Calculated properties

Within r2SCAN, the 119Sn Mössbauer spectrum of Mg4SnBi (C2/c) is found to have an isomeric shift of Sn referred to CaSnO3 or SnO2 of 1.87 mm/s, a QS(Sn) of 0.34 mm/s, a principal EFG component V_zz at the Sn site of -4.12 ×10²¹ V/m² and an asymmetry parameter η of the Sn EFG tensor of 0.04. Within r2SCAN, the 119Sn Mössbauer parameters of orthorhombic CaAg5Sn2 (Immm, #71) is found to have an isomeric shift of Sn referred to CaSnO3 or SnO2 of 1.95 mm/s, a QS(Sn) of -0.61 mm/s, a principal EFG component V_zz at the Sn site of 6.47 ×10²¹ V/m² and an asymmetry parameter η of the Sn EFG tensor of 0.95.